First-principles data

PrGaSe2 (space group Pm) / PBEsol+SOC (remark: another spin order may be lower) / total spin moment 1.96 μB per formula unit
In2SeS (space group P2_12_12_1) / r²SCAN+rVV10 / net moment 0.00 μB/formula unit